First-principles data

double perovskite Ca2AlNbO6 by PBE+D3 -> volume of the unit cell 221.8 Å³, number of formula units Z 2
YLuO3 (space group R-3c) by DFT (r2SCAN) -> unit cell volume (hexagonal axes, 30 atoms) 420.6 Å³
Y3Sc2InN6 (space group Cm) by DFT-PBEsol -> cell volume V (24 atoms) 312.1 Å³
YbNiGeF (space group P4/nmm) by DFT (r2SCAN) -> cell volume V (Z = 2) 123.4 Å³